DFT results

SrIrPtSn2 (001) surface (No. 129), Sn termination above 2 Pt and, on the other side, Sr termination above Ir | r2SCAN meta-GGA | γ_avg: 1.05 J/m² | average of the principal surface stresses (mean of both faces, tension positive): 1.5 N/m
ScInSe2 (10-11) surface (No. 160), Se termination above In and, on the other side, Se termination above Sc | r²SCAN+rVV10 | γ_avg: 0.58 J/m² | average of the principal surface stresses (mean of both faces, tension positive): 0.4 N/m
Zr6RhBi2 (11-20) surface (No. 189), Zr termination above 2 Zr and, on the other side, 2 Zr termination above RhBi2 | r2SCAN meta-GGA | γ_avg: 1.41 J/m² | average of the principal surface stresses (mean of both faces, tension positive): 0.4 N/m
B35 CoSn (0001) surface, 2 Sn termination above Co3Sn and, on the other side, Co3Sn termination above 2 Sn | r2SCAN meta-GGA | γ_avg: 1.06 J/m² | average of the principal surface stresses (mean of both faces, tension positive): 1.5 N/m
CuSn2As3 (11-1) surface (No. 9), a half layer of CuSn termination above As and, on the other side, a half layer of CuSn termination above 2 As | r²SCAN+rVV10 | γ_avg: 0.82 J/m² | average of the principal surface stresses (mean of both faces, tension positive): 1.8 N/m
Mg5TiZn6 (Cmmm), (001) surface, ending in 3 Mg over 3 Zn and, on the other side, ending in 3 Zn over Mg2Ti | r2SCAN meta-GGA | γ_avg: 1.02 J/m² | average of the principal surface stresses (mean of both faces, tension positive): 1.3 N/m
La2Rh3IrGe4 (100) surface (No. 115), LaRhIrGe2 termination above LaRh2Ge2 and, on the other side, LaRh2Ge2 termination above LaRhIrGe2 | r2SCAN meta-GGA | γ_avg: 1.48 J/m² | average of the principal surface stresses (mean of both faces, tension positive): 1.7 N/m
TbV4Fe8 (110) surface (No. 139), 2 Fe termination above 2 V and, on the other side, TbFe2 termination above 2 Fe | r2SCAN meta-GGA | γ_avg: 2.24 J/m² | average of the principal surface stresses (mean of both faces, tension positive): 1.5 N/m
Cu3MgFe2O8 (10-11) surface (No. 166), Cu termination above Fe and, on the other side, Fe termination above 3 O | r2SCAN meta-GGA | γ_avg: 1.63 J/m² | average of the principal surface stresses (mean of both faces, tension positive): -0.1 N/m
UIrGa5 (001) surface (No. 123), UGa termination above 2 Ga and, on the other side, 2 Ga termination above Ir | r2SCAN meta-GGA | γ_avg: 1.28 J/m² | average of the principal surface stresses (mean of both faces, tension positive): 1.7 N/m
Gd3Co2Ge4 (001) surface (No. 12), a half layer of Ge termination above Gd | r2SCAN meta-GGA | γ_avg: 1.20 J/m² | average of the principal surface stresses (mean of both faces, tension positive): 1.4 N/m
Ho2CoIn8 (001) surface (No. 123), 2 In termination above Co and, on the other side, HoIn termination above 2 In | r2SCAN meta-GGA | γ_avg: 0.93 J/m² | average of the principal surface stresses (mean of both faces, tension positive): 1.5 N/m